First-principles data

YSc2O4 [Cmcm] was studied in DFT-r2SCAN, where its unscreened Drude ħω_p equals 2.85 eV, its minimum unscreened plasma energy over polarizations equals 1.42 eV, its position of the lowest plasmon resonance equals 2.25 eV, its interband transition threshold equals 0.49 eV, its transparency window width above the plasmon energy equals 3.54 eV and its −ε′/ε″ (633 nm) equals 0.28. Within DFT-r2SCAN, TiTa₄Nb₃ [Pmmm] is found to have a titanium 3d occupation number per atom of 2.8, an occupied Ti 3d band center relative to the Fermi level of -1.24 eV, a tantalum 5d occupation number per atom of 4.0, an occupied Ta 5d band center relative to the Fermi level of -1.62 eV, a niobium 4d occupation number per atom of 4.4 and an occupied Nb 4d band center relative to the Fermi level of -1.70 eV. A V_{Cs}⁰ center in CsK₂CoO₂ [I4/mmm] (calculated in a cell of 30 atoms) was studied in r2SCAN+rVV10, where its total spin moment m_s of the cell equals 11 μB and its maximum local spin moment equals 1.881 μB. TaNb₄Ni₄P₄ [I4/m] was studied in DFT-r2SCAN, where its electric field gradient (EFG) V_zz at phosphorus nuclei equals 1.41 ×10²¹ V/m² and its η of the EFG at P equals 0.87. Within DFT-r2SCAN, Zr₂InC MAX phase [P6₃/mmc] is found to have a frequency-pressure slope of the highest phonon mode of 4.7 cm-1/GPa, a Grüneisen parameter of the highest-frequency mode of 1.04, a minimum mode Grüneisen parameter for frequencies at or above 50 cm-1 of 0.9 and a bulk modulus of 126 GPa. Experiment gives it a bulk modulus of 127 GPa (MAX phase). Within DFT-r2SCAN, Pd₆Cu₅Ge [Immm] is found to have an interband ε_2 averaged over 800–2500 nm of 37. Within DFT-r2SCAN, the (110) surface of CsZn2HP2O8 [Cmce] (ending in O (out of PO) over O, P (out of PO) and O) is found to have an outward displacement of the outermost O atoms relative to the slab centre of -0.76 Å. Fe₆RhPd [Cmmm] was studied in DFT-r2SCAN, where its real part of the relative permittivity at 633 nm equals -6.4 and its ε″(633 nm) equals 20. Within DFT-r2SCAN, Ca₈In₂Sn [C2/m] is found to have a maximum ρλ over the transport axes of 68.4 ×10⁻¹⁶ Ω m² and a spin polarization of the current of 26 %. Within r2SCAN+rVV10, GaI₃ [P2₁/c] is found to have a mean net atomic charge of Ga from Bader analysis of 1.03 e and a mean net atomic charge of I from Bader analysis of -0.34 e. Within DFT-r2SCAN, Sc₃PtGaAl₂Ge₂ [Amm2] is found to have an elastic modulus c44 of 43.2 GPa, an elastic modulus c55 of 87.4 GPa and an elastic modulus c66 of 92.3 GPa. Within DFT-r2SCAN, Sr₆Ce₂O₉ [C2/m] is found to have an average volume per atom of 17.0 Å³/atom. SrPdGaSn [R3m] was studied in DFT-r2SCAN, where its calculated band gap equals 0.00 eV. CaAu₈Ga₄ [I4/mmm] was studied in DFT-r2SCAN, where its maximum ρλ over the transport axes equals 14.5 ×10⁻¹⁶ Ω m². C11b WSi₂ was studied in r2SCAN+rVV10, where its incompressibility equals 238 GPa. Experiment gives it a bulk modulus of 222 GPa. Within G0W0+BSE, NaCaCoH₆ [F-43m] is found to have a RI at 589 nm (incl. excitons) of 1.976. Sn(SO4)2 [C2/m] was studied in r2SCAN+rVV10 shifted to the HSE06 gap, where its zero-frequency electronic refractive index equals 1.68, its high-frequency dielectric constant equals 2.81, its refractive index at 589 nm equals 1.69, its Δn (long-wavelength limit) equals 0.148, its birefringence Δn at 589 nm equals 0.157 and its Abbe value equals 55. Within DFT-r2SCAN, the Ca_{Zr}–Ca_{Zr} complex in monoclinic ZrO₂ [P2₁/c] (remark: the host may rearrange around Ca_Zr–Ca_Zr(+1); a lower state of Ca_Zr–Ca_Zr(+1) may be missing; the host may rearrange around Ca_Zr–Ca_Zr(0)) is found to have an ε(1+/0) − E_v of -0.29 eV. ordered Mg₀.₂₅Cd₀.₅Zn₀.₂₅Se [P-42m] was studied in DFT-PBEsol, where its elastic constant C13 equals 46.60 GPa, its elastic constant C33 equals 65.92 GPa, its elastic constant C44 equals 25.37 GPa, its Poisson's ratio from the Hill-averaged bulk and shear moduli equals 0.352, its longitudinal acoustic velocity (polycrystalline average) equals 3.918 km/s and its transverse elastic wave velocity in the polycrystal equals 1.873 km/s. Zr₂TiNi₄Sb₄ [I-42m] (at T = 300 K) was studied in DFT-r2SCAN, where its phonon frequency below which 50% of the heat is carried equals 55 cm⁻¹ and its phonon frequency below which 90% of the heat is carried equals 145 cm⁻¹. Within r2SCAN+rVV10 with HSE06 band edges, a V_{Zn} center in ordered Mg₀.₅Zn₀.₅Se [Pmc2₁] is found to have a luminescence band width at 300 K for capture of an electron by the defect with charge -1 of 0.36 eV. Within DFT-r2SCAN, Y₃Zr₄ [P6₃/m] is found to have a ratio of absorption cross-section to particle volume for a small sphere suspended in water at wavelengths of 400 to 700 nm of 14 μm²/μm³ and a ratio of absorption cross-section to particle volume for a small sphere suspended in water at wavelengths of 700 to 1350 nm of 4.7 μm²/μm³. Within DFT-HSE06, HfTeSe4 [Cmc21] is found to have a calculated minimum vertical gap between the valence and conduction bands of 0.69 eV. Within DFT-r2SCAN, Ba₂LaCo₂TaO₈ [P2/m] is found to have a mean Co spin magnetic moment including the spin polarization it induces of 2.84 μB. YMgAl [P-62m] was studied in DFT-r2SCAN, where its enthalpy of formation equals -0.36 eV/atom. The (001) surface of ullmannite-type IrBiTe (slab thickness = 16.3 Å) was studied in DFT (LDA) (remark: doubtful: it includes the strain energy of another functional's geometry), where its E_surf equals 1.07 J/m². Within r2SCAN+rVV10 shifted to the HSE06 gap, C₁₁H₁₇FN₈O₃ [P-1] is found to have a direct absorption onset at α = 1 μm⁻¹ of 3.97 eV, a calculated offset of the absorption onset above the band gap of 0.04 eV, a direct absorption onset at α = 10 μm⁻¹ of 4.70 eV, a direct optical absorption coefficient α at λ = 589 nm of 0.00 per μm and an ideal solar cell efficiency for a 0.5 μm thick absorber with direct absorption only of 0.0 %. Within DFT-r2SCAN, Y₂HfNi₉ [R-3m] is found to have a shortest Ni–Ni distance of 2.39 Å, a d_NN(Y–Ni) of 2.79 Å and a d_NN(Hf–Ni) of 2.80 Å. Within DFT-HSE06, In on Si's site in amorphous HfSiO4 (remark: this method missed its lab check; a learned potential made the glass; often inside a band) is found to have a site-to-site standard deviation of the vertical transition level (-2 → -3) relative to the valence band maximum of 0.45 eV. Within DFT-r2SCAN, Zn2Ga8Sn [Cmmm] is found to have a calculated band gap of 0.00 eV. A Mg_{In} center in InSbSnS [R3m] (1-in-8 replacement) was studied in WC, where its calculated E_gap (HOMO-LUMO) equals 0.000 eV. Ti4Co2Ni3 [C2/m] was studied in DFT-r2SCAN, where its electric field gradient (EFG) V_zz at cobalt nuclei equals -1.72 ×10²¹ V/m², its η of the EFG at Co equals 0.30, its magnitude of the Co quadrupole coupling constant equals 17.5 MHz and its frequency of the uppermost Co NQR line equals 3.71 MHz.